DFT results

Q: What does r2SCAN give for Mo2AlSi3 (No. 5)?
A: The total moment μ_tot is 0.00 μB per formula unit.

Q: What does HSE12 give for Ir2CoNiAl4 (P4mm) (remark: another spin order may be lower)?
A: The total moment μ_tot is 1.45 μB per formula unit.

Task: estimate the vdW-DF2 result for Cr2SiO4 (Fddd) (remark: in its own antiferromagnetic order).
Answer: total moment μ_tot 0.00 μB per formula unit

Task: estimate the r2SCAN result for Tl2AgPdF6 (No. 225).
Answer: total moment μ_tot 1.0 μB per formula unit